DFT results

the strontium hafnium oxide SrHfO3 (space group Ima2, #46) was studied in SCAN (remark: doubtful: it includes the strain energy of another functional's geometry), where its ΔHf equals -3.56 eV per atom. In experiments on SrHfO3 (Pnma), the formation enthalpy is -426.26 kcal/mol (298 K). Within r²SCAN, AgAsSe2 (space group P4mm) is found to have an electronic density of states at the Fermi level N(EF) of 0.039 per eV per atom. CaYAgIn intermetallic (space group F-43m, #216) was studied in r²SCAN, where its electronic density of states at the Fermi level N(EF) equals 0.57 per eV per atom. Mg3Pd2Ga4 intermetallic (space group C2/m, #12) was studied in r²SCAN, where its Pd 4d orbital occupancy per atom equals 9.4, its EF-referenced center of mass of the occupied Pd 4d partial DOS equals -3.98 eV, its Ga 4s orbital occupancy per atom equals 1.2, its EF-referenced center of mass of the occupied Ga 4s partial DOS equals -6.87 eV, its Ga 4p orbital occupancy per atom equals 2.6 and its EF-referenced center of mass of the occupied Ga 4p partial DOS equals -3.59 eV.